Calculated properties

Ca4Sb3 in Pbam / r2SCAN+rVV10 / hull distance 0.0 meV per atom / E_coh per atom 3.67 eV per atom / calculated density 4.10 g/cm³ / spin-orbit-corrected formation energy per atom -1.210 eV per atom
Sr8As5I in I-4 / r2SCAN+rVV10 / hull distance 0.0 meV per atom / E_coh per atom 3.77 eV per atom / calculated density 4.63 g/cm³ / spin-orbit-corrected formation energy per atom -1.465 eV per atom
NaSrMnH6 in F-43m / r2SCAN meta-GGA / hull distance 0.0 meV per atom / E_coh per atom 2.58 eV per atom / calculated density 2.81 g/cm³
KLuPo2 in P6_3/mmc / r2SCAN+rVV10 / hull distance 8 meV per atom / E_coh per atom 3.88 eV per atom / calculated density 7.23 g/cm³ / spin-orbit-corrected formation energy per atom -1.170 eV per atom
GaGeAsS in P3m1 / r2SCAN+rVV10 / hull distance 42 meV per atom / E_coh per atom 3.70 eV per atom / calculated density 4.49 g/cm³
ordered Sr0.5Ca0.5Se in R-3m / r2SCAN+rVV10 / hull distance 10 meV per atom / E_coh per atom 4.74 eV per atom / calculated density 4.23 g/cm³
AgVO2F2 in P21/m / r2SCAN meta-GGA / hull distance 9 meV per atom / E_coh per atom 4.70 eV per atom / calculated density 4.84 g/cm³
K3NaHf2O6 in C2/m / r2SCAN meta-GGA / hull distance 0.0 meV per atom / E_coh per atom 5.56 eV per atom / calculated density 5.72 g/cm³ / spin-orbit-corrected formation energy per atom -2.778 eV per atom
Sr2ZnO2IBr in I4mm / r2SCAN+rVV10 / hull distance 14 meV per atom / E_coh per atom 4.34 eV per atom / calculated density 5.31 g/cm³ / spin-orbit-corrected formation energy per atom -2.302 eV per atom
TbCu(SO4)(OH)3 in Pnma / r2SCAN+U (remark: 4f levels left out) / hull distance 0.0 meV per atom / calculated density 4.46 g/cm³ / net magnetisation without the 4f contribution 1 μB per formula unit
Cs2TaI6 in Fm-3m / r2SCAN+rVV10 / hull distance 0.0 meV per atom / E_coh per atom 3.20 eV per atom / calculated density 5.31 g/cm³ / spin-orbit-corrected formation energy per atom -1.120 eV per atom
Zn2MnTe3 in P3m1 / r2SCAN+rVV10 / hull distance 18 meV per atom / E_coh per atom 2.92 eV per atom / calculated density 5.42 g/cm³ / spin-orbit-corrected formation energy per atom -0.518 eV per atom
SrGeI4 in C2/m / r2SCAN+rVV10 / hull distance 29 meV per atom / E_coh per atom 3.07 eV per atom / calculated density 4.57 g/cm³ / spin-orbit-corrected formation energy per atom -1.081 eV per atom
CsK2MoS4 in Fmm2 / r2SCAN+rVV10 / hull distance 42 meV per atom / E_coh per atom 3.78 eV per atom / calculated density 2.97 g/cm³
Ca5Cu in C2/m / r2SCAN meta-GGA / hull distance 75 meV per atom / E_coh per atom 2.35 eV per atom / calculated density 2.04 g/cm³
MnV(P2O7)2 in P1 / r2SCAN+U / hull distance 28 meV per atom / calculated density 2.97 g/cm³
Rb2AgFeBr6 in Fm-3m / r2SCAN+U+rVV10 / hull distance 6 meV per atom / calculated density 4.50 g/cm³
RbVP2S7 in C2 / r2SCAN+rVV10 / hull distance 0.0 meV per atom / E_coh per atom 3.89 eV per atom / calculated density 2.68 g/cm³
Ba6GeP2 in C2/m / r2SCAN+rVV10 / hull distance 109 meV per atom / E_coh per atom 3.54 eV per atom / calculated density 3.78 g/cm³
CrZrO4 in P2/c / r2SCAN+U / hull distance 68 meV per atom / calculated density 5.60 g/cm³
CH8GaN in C2/c / r2SCAN+rVV10 / hull distance 110 meV per atom / E_coh per atom 3.25 eV per atom / calculated density 1.67 g/cm³
henmilite Ca2Cu[B(OH)4]2(OH)4 in P-1 / r2SCAN meta-GGA / hull distance 0.0 meV per atom / E_coh per atom 4.51 eV per atom / calculated density 2.57 g/cm³ [experimental value: Ca2Cu(OH)4(B(OH)4)2 (henmilite, P-1): density = 2.53 g/cm³]
La4CuNiO8 in C2/m / r2SCAN+U / hull distance 21 meV per atom / calculated density 7.04 g/cm³
Pm3TmS6 in R-3 / r2SCAN+rVV10 (remark: 4f levels left out) / hull distance 55 meV per atom / calculated density 4.94 g/cm³